| compound | symmetry | functional | result |
|---|---|---|---|
| Ag2Cs2F5 | #123 | r²SCAN+rVV10 | cell volume V 172.7 Å³; number of formula units Z 1 |
| Zn4CdSTe4 | #82 | hybrid DFT (HSE06) | unit cell volume 560.2 Å³; number of atoms in the cell 20 |
| Ga2Nb2Ti | #127 | DFT (r2SCAN) | volume of the unit cell 165.9 Å³; number of formula units Z 2 |
| r-BN | - | r²SCAN+rVV10 | unit cell volume (hexagonal axes, 6 atoms) 52.48 Å³; volume per atom 8.747 Å³ |
| CrN | #139 | rVV10 | volume of the conventional unit cell 36.24 Å³; number of formula units Z 2 |
| Ni2RuVSi5 | #44 | DFT-PBEsol | unit-cell volume 246.2 Å³; number of atoms in the cell 18; volume per atom 13.68 Å³ |
| Cu2MgV2O8 | P-1 | r²SCAN+U | volume of the unit cell (Z = 1) 153.8 Å³ |
| ScCaCF | #59 | DFT (r2SCAN) | cell volume 128.9 Å³; number of formula units Z 2 |